K₂Au₂SnS₄ (space group #2), K vacancy defect, Wyckoff site 2i, x = 0.03, y = 0.26, z = 0.08
functional: r2SCAN+rVV10 with HSE06 band edges
remark: further charges may be stable
emission linewidth at 300 K for electron capture by the 0 charge state: 0.52 eV

ordered Cd₀.₂₅Zn₀.₇₅Se (space group #115), F substitutional on Se, Wyckoff position 2g (0, 0.5, 0.14)
functional: r2SCAN+rVV10 with HSE06 band edges
remark: further charges may be stable
free-to-bound emission linewidth at 300 K (hole capture in charge state -1): 0.37 eV

YP₅O₁₄ (space group #15), Y vacancy defect, crystallographic site 4e, x/a = 0, y/b = 0.47, z/c = 0.25
functional: r2SCAN with HSE06 band edges
emission linewidth at 300 K for electron capture by the -2 charge state: 0.92 eV

Ag2SnGeS4 (space group Pmn21), Ag on Sn's site
functional: r2SCAN with HSE06 band edges
free-to-bound emission linewidth at 300 K (hole capture in charge state -3): 0.35 eV

Li₄Ca₂MgSi₂N₆ (space group #12), Li vacancy defect
functional: r2SCAN with HSE06 band edges
remark: further charges may be stable
emission linewidth at 300 K for electron capture by the 0 charge state: 0.61 eV

ordered Hf₀.₅Zr₀.₅O₂ (space group #4), Sb substitutional on Zr
functional: r2SCAN with HSE06 band edges
free-to-bound emission linewidth at 300 K (hole capture in charge state -1): 0.65 eV

SrCa₅S₆ (space group #12), Li substitutional on Sr
functional: r2SCAN with HSE06 band edges
emission linewidth at 300 K for electron capture by the 0 charge state: 0.41 eV

Li₇NbO₆ (space group #146), O vacancy defect, 9b position, fractional coordinates 0.05, 0.68, 0.1
functional: r2SCAN with HSE06 band edges
remark: The perfect crystal gains by a distortion that a defect or a carrier set off in another calculation, so it is probably unstable at 0 K, and these numbers are for the undistorted form
free-to-bound emission linewidth at 300 K (hole capture in charge state +1): 0.71 eV

beta-InSe, F substitutional on Se
functional: r2SCAN+rVV10 with HSE06 band edges
remark: further charges may be stable
free-to-bound emission linewidth at 300 K (hole capture in charge state -1): 0.33 eV

Sr2ScTaO6 (space group P21/c), F on O's site, site 4e at 0.2 0.01 0.26
functional: r2SCAN with HSE06 band edges
remark: further charges may be stable
free-to-bound emission linewidth at 300 K (hole capture in charge state 0): 0.70 eV

spinel Mg₂SiO₄, Li substitutional on Mg
functional: r2SCAN with HSE06 band edges
remark: further charges may be stable
emission linewidth at 300 K for electron capture by the 0 charge state: 0.82 eV

La₄Zr₃O₁₂ (space group #1), Cl substitutional on O, Wyckoff position 1a (0.66, 0.49, 0.18)
functional: r2SCAN with HSE06 band edges
free-to-bound emission linewidth at 300 K (hole capture in charge state 0): 0.65 eV

4H-SiC, vanadium substitutional on C, Wyckoff position 2a (0, 0, 0.19)
functional: r2SCAN with HSE06 band edges
emission linewidth at 300 K for electron capture by the +2 charge state: 0.42 eV

AgZnPO₄ (space group #14), H at an interstitial site
functional: r2SCAN with HSE06 band edges
free-to-bound emission linewidth at 300 K (hole capture in charge state -1): 0.51 eV

SrLa₂O₄ (space group #227), Mg substitutional on La
functional: r2SCAN with HSE06 band edges
remark: further charges may be stable
emission linewidth at 300 K for electron capture by the 0 charge state: 0.62 eV

RbTiO(PO4) (space group Pna21), Cl on O's site, site 4a at 0.22 0.55 0.68
functional: r2SCAN with HSE06 band edges
free-to-bound emission linewidth at 300 K (hole capture in charge state 0): 0.69 eV